Simulation summary

With DFT (r2SCAN), we obtain for SrZn<sub>2</sub>YTe<sub>4</sub> in P2/m, monoclinic a bulk modulus K of 38 GPa. Calculations on MgVP<sub>2</sub>O<sub>7</sub> in C2, monoclinic with r2SCAN+U yield a bulk modulus K of 131 GPa. With DFT (r2SCAN), we obtain for KNa<sub>3</sub>(SeO<sub>3</sub>)<sub>2</sub> in P-3, trigonal a mean atoms-in-molecules (AIM) charge on K of 0.85 e, a mean atoms-in-molecules (AIM) charge on Na of 0.89 e, a mean atoms-in-molecules (AIM) charge on Se of 1.95 e and a mean atoms-in-molecules (AIM) charge on O of -1.24 e. With r2SCAN+rVV10, we obtain for Ba<sub>2</sub>Ag in R-3m, rhombohedral (remark: the magnetic order is undecided) a maximum local moment m<sub>max</sub> of 0.02 Bohr magnetons, a saturation magnetization of 0.02 T and an absolute spin polarisation at the Fermi level of 3 %. Calculations on spinel Ni<sub>2</sub>GeO<sub>4</sub> with r2SCAN+U+rVV10 yield a calculated density of 6.08 g/cm3 and an energy relative to competing phases of -43 meV/atom. With DFT (r2SCAN), we obtain for Pd<sub>2</sub>AuSn<sub>4</sub> in C2/m, monoclinic a V<sub>zz</sub> at the Pd nucleus of -3.69 ×10²¹ V/m², an electric field gradient asymmetry η at the palladium nucleus of 0.35, a Pd NQCC (absolute value) of 58.8 MHz and a highest NQR transition frequency for Pd of 17.2 MHz. With r2SCAN+rVV10, we obtain for cubic CaAuBi a phonon contribution to the Helmholtz free energy (T = 50 K) of 19 meV/atom, a phonon contribution to the Helmholtz free energy (T = 100 K) of 11 meV/atom, a phonon contribution to the Helmholtz free energy (T = 200 K) of -18 meV/atom, a phonon contribution to the Helmholtz free energy (T = 298 K) of -59 meV/atom, a phonon contribution to the Helmholtz free energy (T = 600 K) of -229 meV/atom and a phonon contribution to the Helmholtz free energy (T = 1000 K) of -514 meV/atom. Calculations on FrCuNpSe<sub>3</sub> in Cmcm, orthorhombic with r2SCAN+rVV10 yield a mean atomic volume of 30 Å³/atom.